First-principles data

Crystal; Symmetry; System; Method; Remark; Result
Mg2Te3Zn; Cc; tellurium antisite on the zinc site; hybrid DFT (HSE06); further charges may be stable; "E(2+/+) - E_VBM 0.32 eV; E_CBM - E(2+/+) 2.61 eV; E(+/0) - E_VBM 0.73 eV; E_CBM - E(+/0) 2.20 eV; E(0/2−) - E_VBM 1.79 eV; E_CBM - E(0/2−) 1.14 eV"
CdCu2Se2SiTe2; Fmm2; copper vacancy; hybrid DFT (HSE06); -; "E(0/−) - E_VBM 0.04 eV; E_CBM - E(0/−) 1.14 eV"
AgAlCl4; I-4; -; r2SCAN+rVV10; -; "shear modulus 3.2 GPa; modulus of elasticity in tension 8.9 GPa; Poisson ratio (ν) 0.39; ρ 2.88 g/cm³; bulk modulus 13.1 GPa; elastic anisotropy (universal index) 2.2"
AsO3Sc; C2/c; -; DFT (r2SCAN); -; average electron effective mass 1.50 m0
InLaO3; P63cm; lanthanum vacancy diffusion, ion charge: 3, path: the easiest; r2SCAN on a learned potential's paths; -; migration energy 2.64 eV
film of tetragonal AgTaF6(001) on c-BN(100); -; -; r2SCAN+rVV10; -; "interface separation energy 0.722 J/m2; shortest distance across the interface 1.52 Å; interface dipole (ID) -0.725 eV"
Mg6NiPd5; Cmmm; -; DFT (r2SCAN); -; "spectral reflectance R(λ) at 450 nm 53 %; spectral reflectance R(λ) at 550 nm 64 %; spectral reflectance R(λ) at 633 nm 67 %; spectral reflectance R(λ) at 650 nm 68 %"
LaN3NbZr; P21/m; -; DFT (r2SCAN); -; "second-order elastic constant C44 133 GPa; second-order elastic constant C55 88.3 GPa; second-order elastic constant C66 110 GPa; second-order elastic constant C15 12.5 GPa; second-order elastic constant C25 -15.9 GPa; second-order elastic constant C35 4.7 GPa"
Be2Cd3S4Se; R3m; -; hybrid DFT (HSE06); -; calculated bandgap energy 1.7 eV
Cl2HgSb2Se2; C2/m; -; r2SCAN+rVV10; -; formation energy from the elements -0.5 eV per atom
Pt3NiS8; R-3m; +0.8% biaxial strain in the (10-10) plane; HSE06+D3; -; calculated bandgap energy 0.9 eV
AsC2STi4; P-6m2; -; DFT (r2SCAN); -; "real relative permittivity (n² − k²) at 633 nm 1.4; dielectric loss factor ε″ at 633 nm wavelength 20"
CsFeTiSe3; P21/m; -; r2SCAN+rVV10; -; charge-current spin polarization P_j -100 %
Ba3Ge3Pb2SbSr3; C2; -; DFT (r2SCAN); -; mean atomic volume 35 A^3/atom
GeNiSn; Pnma; -; DFT (r2SCAN); -; "spectral reflectance R(λ) at 450 nm 58 %; spectral reflectance R(λ) at 550 nm 65 %; spectral reflectance R(λ) at 633 nm 64 %; spectral reflectance R(λ) at 650 nm 62 %"
tetragonal SrWO4(112) covered by orthorhombic Ca2Si(001); -; -; r2SCAN+rVV10 with HSE06 band edges; -; "valence-band offset (Ca2Si minus SrWO4) 5.50 eV; conduction-band offset (Ca2Si minus SrWO4) 0.23 eV"
BaGePt2Si; P4/nmm; -; DFT (r2SCAN); -; "absorption cross section per unit volume of a small sphere in water from 400 to 700 nm 28 μm²/μm³; absorption cross section per unit volume of a small sphere in water from 700 to 1350 nm 5.0 μm²/μm³"
Ge3SeSn2Te4; R3m; -; DFT (PBEsol); -; minimum optical phonon frequency ω_min at the Γ point (imaginary modes negative) 38.41 cm-1
a-(ZnO)0.75(SnO2)0.25; -; -; r2SCAN+rVV10; a learned potential made the glass; "glass-limit thermal conductivity at room temperature from Cahill's formula 0.94 W m-1 K-1; Cahill-Pohl minimum thermal conductivity at high temperature 1.1 W m-1 K-1; P-wave velocity V_P 5.11 km s⁻¹; transverse elastic wave velocity 2.53 km s⁻¹"
Bi2MnSe4; C2/m; at 300 K; r2SCAN+rVV10; -; "κ_L along a 0.96 W m-1 K-1; lattice thermal conductivity κ_l in the b direction 1.6 W m-1 K-1; κ_L along c 0.60 W m-1 K-1"
YVS4; I41/amd; -; PET-OMAD-S (machine-learned potential); -; mean atomic volume 23 A^3/atom
CoMn4O8; R-3m; -; r2SCAN+U; -; "convex hull distance ΔE_hull 66 meV/atom; ρ 4.47 g/cm³"
SrGa2O4; P21; Si on Ga's site, site 2a at 0.22 0.67 0.72, in the growth that favours it most; r2SCAN with HSE06 band edges; -; "formation energy at the VBM for charge state +1 -3.06 eV; formation energy at the VBM for charge state 0 1.69 eV; formation energy at the VBM for charge state -1 6.95 eV"
In2RhSn; Cmcm; -; DFT (r2SCAN); -; Fermi-level density of states g(E_F) in the presence of SOC 0.34 per eV per atom